Q: What does DFT (r2SCAN) give for cubic Laves phase PuRh2?
A: The volume magnetization μ_0M is 1.06 T and the spin polarization at the Fermi level is 64 %.

Task: estimate the r²SCAN+U result for Ba2MgMo4(P2O7)4 (P1).
Answer: volume magnetization μ_0M 0.12 T